Computed values

Zr₂CoPt₃Si₄ (space group No. 115)
functional: r2SCAN meta-GGA
nearest-neighbour bond length d(Pt–Si): 2.37 Å
nearest-neighbour bond length d(Co–Si): 2.39 Å
nearest-neighbour bond length d(Zr–Si): 2.84 Å

SrNF (space group No. 12)
functional: r2SCAN meta-GGA
dNN(N–N): 1.26 Å
nearest-neighbour bond length d(Sr–F): 2.47 Å

KPuGeO₅ (space group No. 15)
functional: r2SCAN meta-GGA
nearest-neighbour bond length d(Ge–O): 1.76 Å
nearest-neighbour bond length d(Pu–O): 2.06 Å
nearest-neighbour bond length d(K–O): 2.58 Å

Sr₂Pt₄AgIn₃ (space group No. 115)
functional: r2SCAN meta-GGA
nearest-neighbour bond length d(Pt–In): 2.66 Å
nearest-neighbour bond length d(Pt–Ag): 2.78 Å
nearest-neighbour bond length d(Sr–Pt): 3.26 Å

V11Co (space group Immm)
functional: r2SCAN meta-GGA
nearest-neighbour bond length d(V–Co): 2.52 Å
dNN(V–V): 2.52 Å

Cu₃RuS₄ (space group No. 121)
functional: r2SCAN meta-GGA
nearest-neighbour bond length d(Ru–S): 2.22 Å
nearest-neighbour bond length d(Cu–S): 2.26 Å

RbIrWO₆ (space group No. 74)
functional: r2SCAN meta-GGA
nearest-neighbour bond length d(W–O): 1.89 Å
nearest-neighbour bond length d(Ir–O): 1.92 Å
nearest-neighbour bond length d(Rb–O): 3.03 Å

YScW₂C₃ (space group No. 8)
functional: r2SCAN meta-GGA
nearest-neighbour bond length d(W–C): 2.03 Å
nearest-neighbour bond length d(Sc–C): 2.31 Å
nearest-neighbour bond length d(Y–C): 2.45 Å